| crystal | space group | case | method | remark | result |
|---|---|---|---|---|---|
| Ho₂CrS₄ | Pca2₁ | - | r2SCAN meta-GGA | - | total magnetization excluding 4f moments 0.00 μB per formula unit |
| Fe₁₃Co₃ | P4/mmm | - | PBEsol+DMFT at 600 K with a fixed double counting | - | magnetic-ion contribution to the states at the poorer edge of the DMFT gap (0 if there is no gap or a wide band sets it) 0.00 %; mean long-time local moment on iron in dynamical mean-field theory 1.95 μ_B |
| DyAgPb | P6₃mc | (0001)-oriented surface, top layer half a layer of Dy, then Ag | r2SCAN meta-GGA | - | electron work function 2.58 eV |
| Ca₃ZnO₄ | Pmn2₁ | - | r2SCAN meta-GGA | - | electron effective mass along a 0.39 mₑ; m_e*[010] 0.41 mₑ; m_e* along c 0.50 mₑ |
| Mn2NbTe4 | C2/m | - | HSE06 hybrid DFT | - | magnetic moment 1.28 Bohr magnetons per atom |
| RbLaTl2Br6 | R3 | - | MACE-MPA-0 (machine-learned potential) | - | VRH shear modulus G 2.73 GPa; Hill-averaged Young's modulus 7.52 GPa; elastic stiffness c11 15.50 GPa; elastic stiffness c12 11.05 GPa; elastic stiffness c13 7.79 GPa; elastic stiffness c33 10.72 GPa |
| Cs₂NbBr₄F₂ | C2/m | - | HSE06 hybrid DFT | - | theoretical lowest direct bandgap 2.58 eV |
| Fe₃Co | R3̄m | - | r2SCAN meta-GGA | - | Im ε_inter at ħω = 3 eV 16; Im ε_inter at ħω = 5 eV 5.5 |
| TlSbF₆ | R3̄m | hole transport | r2SCAN+SOC | - | thermopower at 900 K for a doping level of 1e+18 cm⁻³ 829 μV K⁻¹; thermopower at 900 K for a doping level of 1e+19 cm⁻³ 631 μV K⁻¹; thermopower at 900 K for a doping level of 1e+20 cm⁻³ 432 μV K⁻¹; thermopower at 900 K for a doping level of 1e+21 cm⁻³ 232 μV K⁻¹ |
| zincblende AlAs | F4̄3m | vacancy–carbon defect pair (VAs–CAs) | HSE06 hybrid DFT | - | metastable transition level ε(+2/+1) measured from the VBM 0.78 eV; metastable transition level ε(+2/+1) measured down from the CBM 1.32 eV; metastable transition level ε(+1/0) measured from the VBM 0.47 eV; metastable transition level ε(+1/0) measured down from the CBM 1.62 eV; metastable transition level ε(0/-1) measured from the VBM 1.73 eV; metastable transition level ε(0/-1) measured down from the CBM 0.36 eV |
| SrRh2Ga2 | Fddd | - | PET-OMat-S (machine-learned potential) | - | E_form -0.68 eV per atom |
| YIrSb | P6̄2m | - | r2SCAN meta-GGA | - | nearest-neighbour bond length d(Ir–Sb) 2.75 angstrom; nearest-neighbour bond length d(Y–Ir) 2.95 angstrom |
| La₂W₂C₃ | P2₁/c | - | r2SCAN meta-GGA | - | cell volume per atom 16.4 Å³ per atom |
| CuHgBeGaTe₄ | I4̄ | hydrogen at an interstitial site (Hᵢ) | r2SCAN+rVV10, against HSE06's band edges | - | donor ionization energy 0.95 eV; acceptor level above the VBM 0.72 eV; trap depth of the deepest defect level, relative to the nearest band edge 0.72 eV; formation energy of H_i⁺ at the VBM 1.30 eV |
| LaAuZnAs2 | P3m1 | - | PET-OMat-S (machine-learned potential) | - | lowest optical phonon frequency at Γ (imaginary shown as negative) 48.30 1/cm |
| AlSCl | Pca2₁ | - | r2SCAN+SOC | - | r2SCAN band gap with spin-orbit coupling 4.94 eV |
| YScSe3 | Imm2 | - | r2SCAN+rVV10 | - | E_form -2.04 eV per atom |
| Bi2Ga4O9 | Pbam | - | r2SCAN meta-GGA | - | ratio of bulk to shear moduli (K/G) 1.81; longitudinal sound velocity v_L 5.03 km s⁻¹; speed of sound (transverse waves) 2.83 km s⁻¹; average sound velocity 3.15 km s⁻¹; T_Debye 399 K; minimum phonon thermal conductivity 1.1 W/m·K |
| SrLaRh | P3m1 | - | r2SCAN+rVV10 | - | bare intraband plasma frequency ħω_p 2.09 eV; ħω of the lowest plasmon 10.04 eV; opaque-surface solar absorptance α_sol 49 %; luminous transmittance of a 10 nm thick film 33 %; width of the hyperbolic frequency range 0.00 eV; absorptive part ε_2 of the interband dielectric function averaged from 800 to 2500 nm 28 |
| NaSbBr₄ | C2/c | - | r2SCAN+rVV10 | - | theoretical band gap energy E_g of the free-standing monolayer 3.11 eV; theoretical monolayer band gap with spin-orbit coupling 2.99 eV |
| AgSn3Se4 | Cmmm | - | r2SCAN+rVV10 | - | bare intraband plasma frequency ħω_p 3.65 eV; lowest of the three principal unscreened plasma energies 3.49 eV; ħω of the lowest plasmon 15.63 eV; opaque-surface solar absorptance α_sol 49 %; luminous transmittance of a 10 nm thick film 18 %; width of the hyperbolic frequency range 0.00 eV |
| amorphous HfSiO4 | - | interstitial Cl | HSE06 hybrid DFT | this method missed its lab check; a learned potential made the glass; only 2 of 6 sites gave a value | std. dev. over sites, vertical level vs. VBM, -1 → 0 0.00 eV |
| Na₂CdGeS₄ | Pc | - | HSE06 with spin-orbit coupling | - | ΔE_g (smallest vertical gap minus band gap, HSE06 with SOC) 0.05 eV; HSE06 band gap reduction due to spin-orbit coupling 0.00 eV |
| Nb₆AlSn | Pm3̄ | - | r2SCAN meta-GGA | - | magnetic moment 0.17 Bohr magnetons per atom |